DFT results

crystal & symmetry & case & functional & remark & result \\
\hline
Co$_3$Ni & No. 221 & pressure: 1.5 GPa & PET-OMat-S (machine-learned potential) & - & lowest optical-branch frequency at the BZ center (negative for an imaginary mode) 179.4 1/cm \\
hcp gold & - & - & r2SCAN & - & lowest optical-branch frequency at the BZ center (negative for an imaginary mode) 37.50 1/cm \\
Sc$_2$OsPd & No. 123 & - & PET-OMat-S (machine-learned potential) & - & lowest optical-branch frequency at the BZ center (negative for an imaginary mode) 111.1 1/cm \\
Ti$_2$BTe & No. 166 & - & PET-OMat-S (machine-learned potential) & - & lowest optical-branch frequency at the BZ center (negative for an imaginary mode) 123.3 1/cm \\
CrNi3Se2S2 & Cmm2 & - & SevenNet-l3i5 (machine-learned potential) & - & lowest optical-branch frequency at the BZ center (negative for an imaginary mode) 64.26 1/cm \\
AgAlTe$_2$ (silver aluminum telluride) & No. 122 & - & r2SCAN & - & lowest optical-branch frequency at the BZ center (negative for an imaginary mode) 32.16 1/cm; κ$_l$,avg (300 K) 1.824 W/mK; lattice contribution to the thermal conductivity normal to the c axis at 300 K 1.872 W/mK; lattice thermal conductivity κ$_L$ along c at 300 K 1.727 W/mK; isotopically pure lattice thermal conductivity κ$_{pure}$ at 300 K, averaged over x, y and z 1.831 W/mK \\
CaAg2Sn & P4/mmm & - & PBEsol & - & lowest optical-branch frequency at the BZ center (negative for an imaginary mode) 52.33 1/cm \\
Mn$_2$OsSi & No. 216 & - & PBEsol & not the ground state & lowest optical-branch frequency at the BZ center (negative for an imaginary mode) 244.6 1/cm \\
PdPbF$_6$ & No. 148 & -2% (0001) biaxial strain & HSE06 & doubtful: it relaxed to a cell whose proportions differ from the given one's by over 8% & lowest optical-branch frequency at the BZ center (negative for an imaginary mode) 70.37 1/cm \\
MnCo2AgN & P4/mmm & - & PBEsol & - & lowest optical-branch frequency at the BZ center (negative for an imaginary mode) 135.2 1/cm \\
GaBrI$_2$ & No. 12 & pressure: 3 GPa & HSE06+D3 & - & lowest optical-branch frequency at the BZ center (negative for an imaginary mode) 27.31 1/cm \\
B19 TiAu & No. 51 & +1.5% (001) biaxial strain & HSE06 & - & lowest optical-branch frequency at the BZ center (negative for an imaginary mode) 72.14 1/cm \\
SrZrN$_2$ & No. 166 & - & r2SCAN & - & lowest optical-branch frequency at the BZ center (negative for an imaginary mode) 83.08 1/cm \\
Ag$_2$Cu$_2$TiTe$_4$ & No. 121 & - & MACE-MPA-0 (machine-learned potential) & - & lowest optical-branch frequency at the BZ center (negative for an imaginary mode) 41.51 1/cm \\
Sc$_2$ZrN$_3$ & No. 71 & - & PBEsol & - & lowest optical-branch frequency at the BZ center (negative for an imaginary mode) 217.6 1/cm \\
Rh$_2$CuV & No. 225 & - & PBEsol & - & lowest optical-branch frequency at the BZ center (negative for an imaginary mode) 179.2 1/cm \\
Zr2FeGe & P21/m & - & SevenNet-0 (machine-learned potential) & - & lowest optical-branch frequency at the BZ center (negative for an imaginary mode) 88.11 1/cm \\
Ta5Mo & Cmmm & - & PBEsol & - & lowest optical-branch frequency at the BZ center (negative for an imaginary mode) 93.83 1/cm; electron-phonon coupling strength λ 0.759; 300 K electron mean free path 4.319 nm \\
YRu$_2$Ga$_2$C & No. 123 & - & r2SCAN & - & lowest optical-branch frequency at the BZ center (negative for an imaginary mode) 105.4 1/cm \\
L12 Fe$_3$Ga & - & +1% (001) biaxial strain & vdW-DF2 & - & lowest optical-branch frequency at the BZ center (negative for an imaginary mode) 155.2 1/cm \\
Zr$_2$TaC$_3$ & No. 164 & - & PBEsol & - & lowest optical-branch frequency at the BZ center (negative for an imaginary mode) 118.6 1/cm \\
Nb$_6$NiPt & No. 200 & - & HSE06 & - & lowest optical-branch frequency at the BZ center (negative for an imaginary mode) 75.16 1/cm \\
MgAcSnBr & No. 166 & - & rVV10 & - & lowest optical-branch frequency at the BZ center (negative for an imaginary mode) 33.60 1/cm \\
4H(a)-tantalum diselenide & - & -1% (0001) biaxial strain & rVV10 & - & lowest optical-branch frequency at the BZ center (negative for an imaginary mode) 14.05 1/cm \\